Hf3WC4 (Pm-3m) by r2SCAN → bulk modulus 278 GPa
AlTiN2 (P4/mmm) by r2SCAN → shear modulus 203 GPa, Young's modulus 490 GPa, Poisson ratio 0.21, density 4.74 g/cm³, hydrostatic bulk modulus 279 GPa, universal anisotropy index 0.13 [expt.: Ti0.5Al0.5N (alloy): Young's modulus 450 GPa (film, sputtered coating, approximate value, residual stress -1.5 GPa)]
LaCu6Ga4 (P-6m2) by r2SCAN → nearest neighbours (Cu–Ga) 2.45 Å, nearest neighbours (La–Ga) 3.14 Å
tin selenide/tin diselenide van der Waals heterostructure by r²SCAN+rVV10 with HSE06 band edges (remark: unreliable, as it has next to no gap; this method failed a lab check: barrier for holes) → hole barrier from the lower sheet into the upper -1.27 eV
Sr3Cu4Al4 (I-43m) by r2SCAN → computed band gap 0.00 eV
RuPt (P4/mmm), applied [100]–[001] shear of +4.5% by r2SCAN → mean distance to the nearest neighbour 2.691 Å, shortest distance from Pt to its first shell of neighbours 2.691 Å, longest distance from Pt to its first shell of neighbours 2.778 Å
K3Eu(PO4)2 (P2_1/m) by r2SCAN (remark: the magnetic order is undecided) → largest atomic moment 5.97 μB, magnetisation 0.35 T, lead of parallel spins over the best other order 0.0 meV per magnetic atom
C14H17ClN2O3 (P-1) by r²SCAN+rVV10 → energy above hull 240 meV/atom, cohesive energy 4.73 eV/atom, density 1.46 g/cm³
K2MoCl2F4 (C2/m) by r²SCAN+U → electrons per atom (filled shells, F 2p) 5.6, band centre from the valence band top (filled shells, F 2p) -4.11 eV
Y2InC (R-3m) by r2SCAN → volume 22.9 Å³/atom
SrBe2H6 (C2/m) by r2SCAN → hole mass (at 4° from [101]) 0.62 m_e, hole mass (along b) 1.7 m_e, hole mass (at 12° from [10−1]) 1.9 m_e
RuPd2Pt8 (C2/m) by r2SCAN → elastic constant (C46) 0.1 GPa
K2TeCl4 (I4/mmm) by RS-DDH → computed smallest direct gap 4.530 eV
orthorhombic Cu3Al(001) on orthorhombic sodium magnesium fluoride (010) by r²SCAN+rVV10 with HSE06 band edges (remark: this method failed a lab check: a barrier's change between two metals on one substrate) → electron barrier 3.12 eV, hole barrier 6.49 eV
Ti2CdN (P6_3/mmc) by r2SCAN → density 6.47 g/cm³, energy above competing phases -16 meV/atom, cohesive energy 4.92 eV/atom, states at Fermi level 0.48 per eV per atom
TeSe2 (R-3m), p-type carriers by r²SCAN with spin–orbit coupling (remark: The undoped crystal's own electrons and holes change the coefficient by 10 μV/K or more up to 10¹⁹ per cm³ at 300 K, up to 10²⁰ at 600 K and up to 10²⁰ at 900 K, and the second set's often at heavier doping and lower temperature too. Those values, of which some even have their sign reversed, hang on the gap, and on giving electrons and holes the same relaxation time. r2SCAN usually makes a gap too narrow. HSE06 gives these bands a gap of 0.21 eV) → highest power factor over relaxation time (300 K) 33 ×10¹⁰ W/(m K² s), highest power factor over relaxation time (600 K) 65 ×10¹⁰ W/(m K² s), highest power factor over relaxation time (900 K) 98 ×10¹⁰ W/(m K² s)